* AlGa3P3As (space group Pm): r2SCAN meta-GGA mean atomic volume 20.9 Å³ per atom